First-principles data

[PBEsol] AgAlTe2 (I-42d), -1.6% uniaxial strain along [110]: lowest optical phonon at the zone centre (negative if imaginary) = 31.45 cm⁻¹
[r2SCAN] CuAl3 (P42/n, no. 86): nearest neighbours (Cu–Al) = 2.48 Å
[HSE06] Cu2P7 (C2/m), P vacancy, site 8j at 0.02 0.25 0.58 (remark: further charges may be stable): transition level above valence band (+1/0) = 0.49 eV, transition level below conduction band (+1/0) = 0.80 eV, transition level above valence band (0/-1) = 1.06 eV, transition level below conduction band (0/-1) = 0.23 eV
[r2SCAN] NbCrCo (Amm2): states at the Fermi level per eV per atom of its element (Nb 4d) = 0.87, states at the Fermi level per eV per atom of its element (Cr 3d) = 0.80, states at the Fermi level per eV per atom of its element (Co 3d) = 0.82
[r2SCAN+rVV10] Na2SmBiSe4 (P2/m, no. 10): electron density of states mass = 0.50 m_e, effective density of conduction states at 300 K = 8.8e+18 per cm³, distance to the next conduction band = 0.55 eV, hole mass = 0.50 m_e, hole density of states mass = 0.64 m_e, effective density of valence states at 300 K = 1.3e+19 per cm³
[r2SCAN+rVV10 with HSE06 band edges] RbTi2Br9 (P2/c, no. 13), Al dopant on a Ti site, equilibrated with the crystal's decomposition phases (remark: further charges may be stable): formation energy with Fermi level at valence band top (charge 0) = 1.66 eV, formation energy with Fermi level at valence band top (charge -1) = 2.89 eV
[r2SCAN with spin–orbit coupling] Y3InO6 (Cmc21, no. 36), free carriers (electrons): Seebeck coefficient at 600 K (doping 1e+18 per cm³) = -494 μV/K, Seebeck coefficient at 600 K (doping 1e+19 per cm³) = -299 μV/K, Seebeck coefficient at 600 K (doping 1e+20 per cm³) = -126 μV/K
[r2SCAN+rVV10] ThTeSeI2 (C2/m, no. 12): formation energy = -1.3 eV/atom